With HSE06 + spin-orbit coupling, we obtain for Zn0.4375Cd0.5625S/Zn0.5625Mg0.4375S0.5Se0.5 on GaAs(001) a ΔEc (Zn0.5625Mg0.4375S0.5Se0.5 relative to Zn0.4375Cd0.5625S) of 0.676 eV, a ΔEv (Zn0.4375Cd0.5625S relative to Zn0.5625Mg0.4375S0.5Se0.5) of -0.040 eV, a calculated band gap of Zn0.4375Cd0.5625S of 2.510 eV and a calculated band gap of Zn0.5625Mg0.4375S0.5Se0.5 of 3.146 eV.